- AcCuF6 [R-3m]: vdW-DF2 (remark: another spin order may be lower) total spin moment 2.0 μB per formula unit
- GaAlGe2Se2 [R3m]: r²SCAN+rVV10 total spin moment 0.00 μB per formula unit
- Co(SO4)F [P-1]: r²SCAN+U total spin moment 0.00 μB per formula unit
- MgNb2B2 [P4/mbm]: r2SCAN total spin moment 0.00 μB per formula unit
- Ir12Co2Ni [I4/m]: MS0 (remark: another spin order may be lower) total spin moment 5.57 μB per formula unit
- MoMnO4 [Cmmm]: rVV10 total spin moment 3.91 μB per formula unit
- LaPbSbTe [P4/mmm]: r²SCAN+rVV10 total spin moment 0.00 μB per formula unit
- Na4CdO3 [P-1]: r2SCAN total spin moment 0.00 μB per formula unit
- Hf2ReMn3 [R-3m]: PBEsol (remark: another spin order may be lower) total spin moment 2.90 μB per formula unit
- Ca4ZrPt2Ag2 [I4/mmm]: PBEsol total spin moment 0.00 μB per formula unit
- NaScTi2O6 [R-3]: r2SCAN total spin moment 0.00 μB per formula unit
- CuBe2InS4 [I-42m]: r2SCAN total spin moment 0.00 μB per formula unit
- CrV2O6 [P-1]: r²SCAN+U total spin moment 0.00 μB per formula unit
- AuAl31As31I [R3m]: r²SCANh total spin moment 0.00 μB per formula unit
- Y2HgO2Cl4 [P2_1]: r2SCAN total spin moment 0.00 μB per formula unit
- BiInS2 [P21/m]: r²SCAN+rVV10 total spin moment 0.00 μB per formula unit